Sr6ScGa(BO3)6 in R-3, at 300 K | r2SCAN meta-GGA | cubic force at classical thermal amplitudes (% of harmonic) 14 | percent of heat-carrying phonon scattering due to four-phonon processes 5 | Wigner coherence term as a percentage of total κ<sub>L</sub> 15
Sr2Ni3CuGe2 in P3m1 | r2SCAN meta-GGA | 4d-projected local density of states at the Fermi level per eV per strontium atom 0.30 | 3d-projected local density of states at the Fermi level per eV per nickel atom 0.61 | 3d-projected local density of states at the Fermi level per eV per copper atom 0.12 | 4s-projected local density of states at the Fermi level per eV per germanium atom 0.024 | 4p-projected local density of states at the Fermi level per eV per germanium atom 0.44
Ir3Cd7 in Im-3m, -1.5% biaxial strain in the (111) plane, other dimensions held | r2SCAN meta-GGA | mean nearest-neighbour distance 2.730 Å | distance from iridium to the closest atom in its first coordination shell 2.703 Å | maximum first-shell bond length around iridium 2.785 Å
monoclinic La<sub>2</sub>MgMnO<sub>6</sub> (lanthanum magnesium manganese oxide) in No. 12 | HSE06 hybrid DFT | size of the largest magnetic moment inside any manganese atomic sphere 2.59 μ_B
orthorhombic NaBaH<sub>2</sub>F in No. 62 | r2SCAN meta-GGA | enthalpy of formation -1.52 eV atom⁻¹
trigonal Hg<sub>5</sub>ZnSe<sub>2</sub>Te<sub>4</sub> in No. 156 | WC (remark: doubtful: it includes the strain energy of another functional's geometry) | enthalpy of formation -0.21 eV atom⁻¹
monoclinic YTa<sub>3</sub>N<sub>6</sub> (yttrium tantalum nitride) in No. 11, V<sub>Y</sub>, atomic chemical potentials pinned by the products of host decomposition | r2SCAN with HSE06 band edges (remark: further charges may be stable) | formation energy E<sub>f</sub> of the defect with charge +3 for a Fermi level at the top of the valence band 0.94 eV | formation energy E<sub>f</sub> of the defect with charge +2 for a Fermi level at the top of the valence band 2.04 eV | formation energy E<sub>f</sub> of the defect with charge +1 for a Fermi level at the top of the valence band 3.03 eV | formation energy E<sub>f</sub> of the defect with charge 0 for a Fermi level at the top of the valence band 3.90 eV | formation energy E<sub>f</sub> of the defect with charge -1 for a Fermi level at the top of the valence band 4.53 eV | formation energy E<sub>f</sub> of the defect with charge -3 for a Fermi level at the top of the valence band 5.17 eV
1L GeSe on a Pt(100) electrode | r2SCAN+rVV10 (remark: the sheet didn't stay whole) | unrelaxed work of separation W<sub>sep</sub> 2.691 J/m^2 | work function Φ of the contact 5.830 eV | vacuum level shift on adding the 2D layer -1.581 eV
hexagonal WC(11-20) on a monoclinic AlGa<sub>3</sub>N<sub>4</sub>(010) [wurtzite (11-20)] substrate | r2SCAN+rVV10 with HSE06 band edges (remark: this method failed a lab check: a barrier's change between two metals on one substrate) | electron Schottky barrier 0.554 eV | hole Schottky barrier 3.18 eV
monoclinic barium vanadium trisulfide in No. 9, T = 300 K | r2SCAN meta-GGA | cubic force at classical thermal amplitudes (% of harmonic) 19 | percent of heat-carrying phonon scattering due to four-phonon processes 10 | Wigner coherence term as a percentage of total κ<sub>L</sub> 11
tetragonal AgCd<sub>2</sub>AlS<sub>4</sub> (silver cadmium aluminum sulfide) in No. 121 | r2SCAN meta-GGA | hole eff. mass (ab plane) 1.7 m_e | m*<sub>h</sub>,∥c 4.9 m_e
monoclinic C<sub>10</sub>H<sub>7</sub>N<sub>3</sub>S<sub>2</sub> in No. 11 | r2SCAN+rVV10 | S 3p orbital occupancy per atom 3.8 | S 3p-band center vs. VBM (occupied states) -3.34 eV